{"compound": "Al₇YTe₁₆O₄₄", "space_group": "No. 1", "method": "r2SCANh", "volume of the unit cell (68 atoms) [Å³]": 1003}
{"compound": "NaKF₂", "space_group": "No. 166", "method": "PBE+D4", "volume of the unit cell (hexagonal axes, 12 atoms) [Å³]": 193.4}
{"compound": "CuAsTe", "space_group": "Pnma", "method": "r2SCAN", "volume of the unit cell [Å³]": 296.4, "number of formula units Z": 4}
{"compound": "InGaBAs3", "space_group": "P3m1", "method": "PBE", "volume of the unit cell (6 atoms) [Å³]": 133.3}
{"compound": "rocksalt CsH", "space_group": "No. 225", "method": "MACE-MPA-0 (a learned potential that was trained on PBE), at its own relaxed structure and not DFT's", "volume of the unit cell [Å³]": 255.6, "number of atoms in the cell": 8}
{"compound": "InHf₃", "space_group": "No. 223", "method": "HSE06", "volume of the unit cell (8 atoms) [Å³]": 173.0, "volume per atom [Å³]": 21.62}
{"compound": "PtAgSb", "space_group": "No. 216", "method": "rSCAN", "volume of the unit cell (12 atoms) [Å³]": 252.2, "volume per atom [Å³]": 21.01}
{"compound": "SnPt₂Sc₃Cs", "space_group": "No. 139", "method": "r2SCAN", "volume of the unit cell [Å³]": 735.6, "number of formula units Z": 4, "volume per atom [Å³]": 26.27}
{"compound": "CdAuHf₄C₂", "space_group": "No. 187", "method": "PBEsol", "volume of the unit cell (Z = 1) [Å³]": 132.1}
{"compound": "calciotantite (Ta₄CaO₁₁)", "method": "rVV10", "volume of the unit cell (Z = 2) [Å³]": 426.6}
{"compound": "BaCd3O4", "space_group": "Cmmm", "method": "MACE-MPA-0 (machine-learned potential)", "volume of the unit cell [Å³]": 306.8, "number of formula units Z": 2, "volume per atom [Å³]": 19.18}
{"compound": "Si₂GeC₃", "space_group": "No. 8", "method": "PBEsol", "volume of the unit cell (Z = 8) [Å³]": 520.3}
{"compound": "Mo₃ZrSe₂Te₆", "space_group": "No. 156", "method": "r2SCAN+rVV10", "volume of the unit cell [Å³]": 308.0, "number of formula units Z": 1, "volume per atom [Å³]": 25.66}
{"compound": "Y2ZrO5", "space_group": "C2/m", "method": "r2SCAN", "volume of the unit cell (Z = 4) [Å³]": 439.4}
{"compound": "ilmenite-type TaLiO₃", "method": "SevenNet-0+D3(BJ) (machine-learned potential)", "volume of the unit cell (hexagonal axes, Z = 6) [Å³]": 333.4}
{"compound": "Nb2ZrTiO8", "space_group": "Pm", "method": "MACE-MPA-0 (machine-learned potential)", "volume of the unit cell [Å³]": 132.9, "number of formula units Z": 1, "volume per atom [Å³]": 11.08}